Calculated properties

We ran G0W0@r2SCAN (with r2SCAN's spin-orbit coupling added) on monoclinic Ac2SbN (P21/m) and found that its calculated difference between the direct and fundamental band gaps (G0W0+SOC) is 0.00 eV.